Computed values

At the r²SCAN+rVV10 shifted to the HSE06 gap level, lithium lead neptunium oxide (Li₂Pb₂NpO₆) (P3̄, trigonal) shows an onset of direct absorption at 1 per μm of 3.90 eV, a calculated onset above band gap of 0.78 eV, an onset of direct absorption at 10 per μm of 4.03 eV, a direct absorption at 589 nm of 0.00 per μm and an efficiency of an ideal solar cell 0.5 μm thick by direct absorption of 0.3 %.
At the DFT-PBEsol level, Li3CuCl4 (R3m) shows a lattice constant a of 3.817 Å, a lattice constant c of 37.27 Å, a density of 2.395 g/cm³ and a mean distance to the nearest neighbour of 2.328 Å.
According to DFT-r2SCAN, niobium carbide (Nb₁₀C₇) (C2/m, monoclinic) has an interband ε2 (3 eV) of 17 and an interband ε2 (5 eV) of 11.
According to r²SCAN+rVV10, Li₂CdSiTe₄ (I4̄2m, tetragonal) has a density of 4.61 g/cm³, an energy above competing phases of 10 meV/atom and a cohesive energy of 3.03 eV/atom.